DFT results

At the r²SCAN+rVV10 level, MgSr2Se3 in Pnma, No. 62 shows a mean net atomic charge of Sr from Bader analysis of 1.52 e, a mean net atomic charge of Mg from Bader analysis of 1.64 e and a mean net atomic charge of Se from Bader analysis of -1.56 e. At the r²SCAN+rVV10 level, NaCl-type thulium monobismuthide shows a mean net atomic charge of Tm from Bader analysis of 1.64 e and a mean net atomic charge of Bi from Bader analysis of -1.64 e. At the r²SCAN+rVV10 level, C14H13ClHgN4O3 in Cc, No. 9 shows a mean net atomic charge of Hg from Bader analysis of 0.89 e, a mean net atomic charge of C from Bader analysis of 0.14 e, a mean net atomic charge of O from Bader analysis of -0.73 e, a mean net atomic charge of N from Bader analysis of -0.27 e, a mean net atomic charge of H from Bader analysis of 0.07 e and a mean net atomic charge of Cl from Bader analysis of -0.45 e. At the r²SCAN+U level, V5Ca3O12 in C2/c, No. 15 shows a mean net atomic charge of Ca from Bader analysis of 1.61 e, a mean net atomic charge of V from Bader analysis of 2.05 e and a mean net atomic charge of O from Bader analysis of -1.26 e. According to r2SCAN, SnLi2S3 in C2/c, No. 15 has a mean net atomic charge of Li from Bader analysis of 0.90 e, a mean net atomic charge of Sn from Bader analysis of 1.74 e and a mean net atomic charge of S from Bader analysis of -1.18 e. At the r2SCAN level, quaternary Heusler GaCoFeMn shows a mean net atomic charge of Mn from Bader analysis of 0.44 e, a mean net atomic charge of Fe from Bader analysis of -0.06 e, a mean net atomic charge of Co from Bader analysis of -0.36 e and a mean net atomic charge of Ga from Bader analysis of -0.02 e. According to r²SCAN+rVV10, SrAuScTe3 in P21/m has a mean net atomic charge of Sr from Bader analysis of 1.47 e, a mean net atomic charge of Au from Bader analysis of -0.36 e, a mean net atomic charge of Sc from Bader analysis of 1.70 e and a mean net atomic charge of Te from Bader analysis of -0.94 e. According to r2SCAN, CuIrCo2Zr8 in C222, No. 21 has a mean net atomic charge of Zr from Bader analysis of 0.88 e, a mean net atomic charge of Co from Bader analysis of -1.53 e, a mean net atomic charge of Ir from Bader analysis of -2.41 e and a mean net atomic charge of Cu from Bader analysis of -1.54 e.